DFT results

When unstrained TiN (rock-salt (B1), Fm-3m) is measured, the band gap is 0 eV (a metal, no gap).
Q: What does revPBE give for TiN (on the lattice of HfN)?
A: The calculated band gap is 0.00 eV.